[r²SCAN] Pt3Al in R-3m, No. 166: volume of the conventional unit cell (hexagonal axes) = 176.5 Å³, number of atoms in the cell = 12
[r2SCAN+D3(BJ)] PtTa2S4Se2 in C2/m, No. 12: unit-cell volume = 364.4 Å³, number of formula units Z = 2
[r²SCAN] WRuN in P4/nmm, No. 129: conventional cell volume = 69.00 Å³, number of formula units Z = 2, volume per atom = 11.50 Å³
[PBEsol] Sn7C in P-43m: unit cell volume (Z = 1) = 235.3 Å³